Computed values

With MACE-MPA-0 (machine-learned potential), we obtain for tetragonal Al1 K1 O4 Zn2 (I-42m) a cell volume (16 atoms) of 209.0 Å³.
With r2SCAN+U, we obtain for monoclinic CaCr$_{2}$F$_{10}$ (calcium chromium fluoride) (C2, No. 5) a cell volume of 383.5 Å³ and a number of atoms in the cell of 26.
Calculations on Ba2LaNbO6 (C2/m) with PET-OMat-S (machine-learned potential) yield a cell volume of 333.2 Å³, a number of atoms in the cell of 20 and a volume per atom of 16.66 Å³.
Calculations on rhombohedral CdGePBi (R3m, No. 160) with r²SCAN yield a cell volume (hexagonal axes) of 307.8 Å³ and a number of formula units Z of 3.
With GGA-PBEsol, we obtain for tetragonal RbGeO (I4/mmm, No. 139) a cell volume (Z = 4) of 308.0 Å³ and a volume per atom of 25.67 Å³.
Calculations on Hf6C2O (P-31m) with HISS yield a cell volume (9 atoms) of 142.4 Å³.
With r²SCAN, we obtain for cubic Ba$_{2}$PbBiO$_{6}$ (barium lead bismuth oxide) (Fm$\bar{3}$m, No. 225) a cell volume of 650.0 Å³, a number of formula units Z of 4 and a volume per atom of 16.25 Å³.
Calculations on orthorhombic Rb$_{2}$Au$_{2}$Ti$_{2}$PN$_{3}$ (Fmm2, No. 42) with vdW-DF-cx yield a cell volume (40 atoms) of 943.8 Å³.
Calculations on rhombohedral copper aluminum disulfide (R$\bar{3}$m, No. 166) with PBEsol+U yield a cell volume (hexagonal axes, 12 atoms) of 220.2 Å³.
With GGA-PBEsol, we obtain for KNaPdSe2 (Cmc21) a cell volume of 491.6 Å³, a number of formula units Z of 4 and a volume per atom of 24.58 Å³.
With r²SCAN, we obtain for cubic YHg intermetallic (Pm$\bar{3}$m, No. 221) a cell volume (Z = 1) of 50.86 Å³.
With r²SCAN, we obtain for tetragonal PdPtGe (palladium platinum germanide) (P4/nmm, No. 129) a cell volume (6 atoms) of 95.30 Å³.
With PET-OMAD-S (machine-learned potential), we obtain for Ge3C (P-4m2) a cell volume (4 atoms) of 67.18 Å³.
With RPBE, we obtain for Nb (Im-3m) a cell volume of 37.01 Å³ and a number of atoms in the cell of 2.
Calculations on rhombohedral WSSe (R3m, No. 160) with PET-MAD-S 1.6+D3(BJ) (machine-learned potential) yield a cell volume (hexagonal axes, 9 atoms) of 172.5 Å³.
Calculations on Ge4SeS3 (Pm) with rVV10 yield a cell volume of 181.0 Å³ and a number of atoms in the cell of 8.
Calculations on tetragonal Sc$_{2}$MnSnC (scandium manganese tin carbide) (P4/mmm, No. 123) with r²SCAN yield a cell volume of 85.50 Å³ and a number of atoms in the cell of 5.
With HSEsol, we obtain for Y4Ga2SnGe3 (Cm) a cell volume of 436.7 Å³ and a number of atoms in the cell of 20.
Calculations on tetragonal Sc$_{11}$Ti$_{8}$Sb$_{8}$Te$_{3}$ (I4/mmm, No. 139) with GGA-PBEsol yield a cell volume (60 atoms) of 1268 Å³ and a volume per atom of 21.13 Å³.
Calculations on tetragonal magnesium germanium arsenide (I$\bar{4}$2d, No. 122) with MACE-MPA-0 (machine-learned potential) yield a cell volume (16 atoms) of 410.2 Å³.
Calculations on Ba2AlTaO6 (Fm-3m) with GGA-PBE yield a cell volume of 521.2 Å³ and a number of atoms in the cell of 40.
With r²SCAN, we obtain for La2ThPO4 (P2/m) a cell volume of 295.7 Å³ and a number of atoms in the cell of 16.
Calculations on RaHg2P2 (P-3m1) with GGA-PBEsol yield a cell volume (Z = 1) of 129.6 Å³.
With GGA-PBE, we obtain for rhombohedral Li$_{2}$NiMn$_{3}$O$_{8}$ (lithium nickel manganese oxide) (R$\bar{3}$m, No. 166) (remark: not the ground state) a cell volume (hexagonal axes) of 418.0 Å³ and a number of atoms in the cell of 42.
Calculations on cubic ScTc$_{3}$C (scandium technetium carbide) (Pm$\bar{3}$m, No. 221) with GGA-PBEsol yield a cell volume (5 atoms) of 68.45 Å³.
Calculations on SrLa2Y9Zn2S10 (P4/nmm) with r²SCAN yield a cell volume (Z = 2) of 1105 Å³ and a volume per atom of 23.03 Å³.
Calculations on monoclinic Zn$_{3}$Se$_{2}$Te (Cc, No. 9) with Stillinger-Weber (force field) yield a cell volume (24 atoms) of 593.6 Å³.
With rev-vdW-DF2, we obtain for orthorhombic niobium digermanide (Fddd, No. 70) a cell volume (Z = 8) of 398.5 Å³.
With r²SCAN, we obtain for monoclinic Hf$_{3}$ZrSi$_{8}$ (hafnium zirconium silicide) (Cm, No. 8) a cell volume (24 atoms) of 391.9 Å³ and a volume per atom of 16.33 Å³.
With r²SCAN, we obtain for MgSe2O7 (P-1) a cell volume (Z = 2) of 300.6 Å³.
Calculations on rhombohedral Pm6 S12 U1 (R-3) with r2SCAN+rVV10 yield a cell volume (hexagonal axes) of 1458 Å³ and a number of atoms in the cell of 57.
With r²SCAN, we obtain for Cr4Al (R-3m) a cell volume (hexagonal axes, 15 atoms) of 198.2 Å³.